{"compound": "beta-dialuminium titanium pentaoxide", "method": "HSE06", "calculated band gap [eV]": 4.75}
{"compound": "AgPbInCl6", "space_group": "P-31c", "method": "r2SCAN+rVV10", "volume [Å³/atom]": 26.8}
{"compound": "ZnAlON", "space_group": "Pmc2_1", "system": "lithium substitutional on zinc", "method": "r2SCAN with HSE06 band edges", "remark": "further charges may be stable", "unpaired electrons (charge 0)": 1, "unpaired electrons (charge -1)": 0.00}
{"compound": "nickel metasilicate (NiSiO3)", "space_group": "C2/c", "system": "T = 300 K", "method": "r2SCAN+U", "lattice thermal conductivity [W/(m K)]": 5.7, "isotopically pure lattice thermal conductivity [W/(m K)]": 5.8, "lattice thermal conductivity in 100 nm grains [W/(m K)]": 4.3, "lattice thermal diffusivity [mm²/s]": 2.2, "isochoric heat capacity [MJ/(m³ K)]": 2.58, "heat capacity weighted anharmonic linewidth percent of frequency": 1.8}